Crystal  Space group  System  Functional  Unrelaxed defect formation energy [eV]  Change in net magnetic moment [Bohr magnetons]
Al9Ni3Y  R32  neutral nickel monovacancy (V_{Ni}), Ni-rich  r²SCAN  3.09  0.0
Sc5SeS5  C2/m  neutral Sc vacancy, site 2a at 0 0 0, Sc-rich  r²SCAN  1.83  0.0
CuPN2  I-42d  neutral N vacancy, N-rich  r²SCAN  3.46  1
chalcopyrite AgAlSe2  I-42d  neutral Se vacancy, Se-rich  r²SCAN  4.35  0.0
AlCu2GaO4  P-3m1  neutral copper monovacancy (V_{Cu}), Cu-rich  r²SCAN  1.45  1
LaAgAl  Pnma  neutral La vacancy, La-rich  r²SCAN  2.95  0.0
Ba2Mg3AgGe4  P-4m2  neutral Ag vacancy, Ag-rich  r²SCAN  1.70  0.0
orthorhombic inverse perovskite Ca3OSi  Pnma  neutral calcium monovacancy (V_{Ca}), 4c site (-0.0, 0.25, 0.04), under Ca-rich conditions  r²SCAN  2.91  0.0